Simulation summary

r²SCAN+rVV10 with HSE06 band edges predicts that palmierite-type Sr₃V₂O₈(01-12) covered by tetragonal ZrO₂(001) has a valence offset (film less substrate) of 0.287 eV and a conduction offset (film less substrate) of 0.746 eV. r2SCAN gives the V(Ag)⁰ defect (next to 7 Ag, 1 Sr and 6 Zn) in Sr-Ag-Zn compound SrAg₇Zn₅ in C2 (26-site supercell, all Δμ = 0 relative to the elemental phases) a formation energy of 0.85 eV. MS-PBEl predicts that the yttrium cobalt arsenide Y₂Co₅As₂ in P4/mmm (lattice fixed to that of Y₂Co₅P₂) has a net magnetic moment of 0.13 μB per atom. r²SCAN+rVV10 gives the VS₂–1L phosphorene interface a unrelaxed work of separation of 0.346 J/m², a spacing of 3.25 Å, a work function of the contact of 5.67 eV and a change of vacuum level on adding the sheet of -0.435 eV. r2SCAN predicts that the La-Y-Mg compound La₆YMg in P4/mmm has a density of 5.46 g/cm³. PBEsol+SOC predicts that Ru4CoNi5 in P2/m has a net magnetic moment of 0.39 μB per atom. BEEF-vdW gives La2GeSi in Amm2 a formation energy of -0.76 eV per atom. r²SCAN+rVV10 gives the (0001) face of scandium titanium hydride ScTiH₄ in R-3m a surface energy of 1.38 J/m². HSE06 predicts that K2SiAs2 in Ibam has a calculated band gap of 1.70 eV. dielectric-dependent PBE0 gives the a-Ti₂Y₂O₇/Ge₇Sn interface (remark: a learned potential made the glass; this method failed its lab check) a calculated insulator gap of 5.221 eV. WC gives the hafnium sulfide Hf₂S in P6₃/mmc (under +2.25% shear between [0001] and [11-20]) (remark: doubtful) a density of states within about 0.2 eV of the Fermi level of 0.474 states/eV per atom. r2SCAN gives Sc2Rh2Au in P4/mbm a field gradient Vzz (Sc) of 2.97 ×10²¹ V/m², a field gradient's asymmetry (Sc) of 0.76, a quadrupole coupling size (Sc) of 15.8 MHz, a highest NQR line (Sc) of 3.18 MHz, a field gradient Vzz (Rh) of -7.73 ×10²¹ V/m² and a field gradient's asymmetry (Rh) of 0.96. r²SCAN+rVV10 gives Y₄SiTe₃ in P2/c a mean Bader basin volume (Y) of 16.9 Å³, a mean Bader basin volume (Si) of 35.7 Å³ and a mean Bader basin volume (Te) of 40.7 Å³. HSE06+D3 predicts that MgTe in F-43m has a net magnetic moment of 0.00 μB per atom. r2SCAN predicts that the Li-Ag-Pb compound Li₂AgPb in F-43m has a superconducting gap of 0.061 meV, a London penetration depth of 37 nm, a coherence length of 2500 nm, a Sommerfeld coefficient with phonon enhancement of 3.6 mJ/(K² mol of formula units), a states of both spins at Fermi level of 0.26 per eV per atom and a plasma energy of 6.4 eV. r²SCAN+rVV10 predicts that the manganese iridium sulfide Mn₂IrS₆ in P-1 has a shear modulus of 24.5 GPa, a Young's modulus of 61.6 GPa, a Poisson ratio of 0.26, a density of 4.91 g/cm³, a hydrostatic bulk modulus of 32.1 GPa and a universal anisotropy index of 6.3.